Computed values

Compound & Symmetry & Method & vib. free energy (50 K) [meV/atom] & vib. free energy (100 K) [meV/atom] & vib. free energy (200 K) [meV/atom] & vib. free energy (298 K) [meV/atom] & vib. free energy (600 K) [meV/atom] & vib. free energy (1000 K) [meV/atom] \\
\hline
Gd$_2$MoO$_{12}$Se$_3$ & P$\bar{1}$, #2 & DFT-r2SCAN & 68 & 66 & 56 & 38 & -52 & -226 \\
AgGeO$_6$Te & C2/c, #15 & DFT-r2SCAN & 73 & 71 & 63 & 48 & -33 & -195 \\
AgAlSe2 & P-4m2 & r²SCAN+rVV10 & 30 & 24 & 0.0 & -34 & -182 & -437 \\
ClCsO$_3$U & P2$_1$/m, #11 & DFT-r2SCAN & 46 & 41 & 21 & -9 & -138 & -367 \\
Sr4MgFe2O6S2 & P-4m2 & DFT-r2SCAN & 49 & 47 & 35 & 14 & -91 & -287 \\
Bi2Ti4O11 & C2/c & DFT-r2SCAN & 65 & 63 & 53 & 35 & -55 & -230 \\
Al$_2$Ba$_3$F$_{12}$ & Pnnm, #58 & DFT-r2SCAN & 52 & 50 & 37 & 15 & -91 & -288 \\
Ag2CdO4 & I41/a & DFT-r2SCAN & 59 & 57 & 45 & 26 & -71 & -256 \\